rev-vdW-DF2 gives Hf2SSe2Te (P3m1) a unit cell volume (6 atoms) of 156.2 Å³ and a volume per atom of 26.03 Å³. r2SCAN+rVV10 predicts that AgAsSe3F6 (C2/m, no. 12) has a cell volume of 734.4 Å³ and a number of formula units Z of 4. PET-MAD-S 1.6 (machine-learned potential) predicts that CsKTl2Se4 (I422, no. 97) has a unit cell volume (16 atoms) of 521.4 Å³ and a volume per atom of 32.59 Å³. PET-OMat-S (machine-learned potential) gives K2LiVS4 (Fddd) a volume of the conventional unit cell (Z = 8) of 1717 Å³. r2SCAN+U gives MgInVO4 (P41) a volume of the unit cell of 328.7 Å³, a number of atoms in the cell of 28 and a volume per atom of 11.74 Å³. GGA-PBEsol predicts that AuB3 (P-6m2, no. 187) has a unit cell volume (Z = 1) of 37.11 Å³. LDA predicts that Sc2ZrIn (P4/mmm) has a volume of the conventional unit cell of 85.75 Å³ and a number of formula units Z of 1. rev-vdW-DF2 predicts that Li4Se3S (P3m1) has a unit cell volume (8 atoms) of 150.6 Å³ and a volume per atom of 18.82 Å³. HSE06+D3 gives CdGeO3 ilmenite a conventional cell volume (hexagonal axes) of 331.8 Å³ and a number of formula units Z of 6. r²SCAN gives VWMo (C2/m, no. 12) a cell volume V of 178.8 Å³, a number of atoms in the cell of 12 and a volume per atom of 14.90 Å³. MACE-MPA-0 (machine-learned potential) predicts that CuCdAlS3 (Cm, no. 8) has a conventional cell volume of 252.8 Å³ and a number of atoms in the cell of 12. BEEF-vdW predicts that Ti3Mo5 (Imm2) has a cell volume V of 255.0 Å³ and a number of formula units Z of 2. r2SCAN+D4 predicts that Na3Ca3P2Sb (P-62m, no. 189) has a unit-cell volume (Z = 1) of 219.4 Å³. GGA-PBEsol predicts that PtPdNi2Si2 (P3m1, no. 156) has a unit cell volume of 78.22 Å³ and a number of formula units Z of 1. PET-OMAD-S (machine-learned potential) predicts that In3Ga2Sb5 (I-4m2, no. 119) has a conventional cell volume of 642.3 Å³ and a number of formula units Z of 2. HSE06+D3 gives SrCu2O2 (I4_1/amd, no. 141) a unit-cell volume (20 atoms) of 280.2 Å³.